First-principles data

We ran r2SCAN+rVV10 on Cr9 W4 (space group R-3m) (-0.8% biaxial strain in the (0001) plane) and found that its mean density of states in a window of roughly ±0.4 eV centred on EF is 1.012 states/eV per atom, its strain energy is 2.849 meV/atom and its average of the two in-plane principal stresses (tension taken as positive) is -4.451 GPa.